Calculated properties

According to r2SCAN+rVV10, Ca2InS2Br3 [C2/m] has a M_tot of 0.00 μB per formula unit.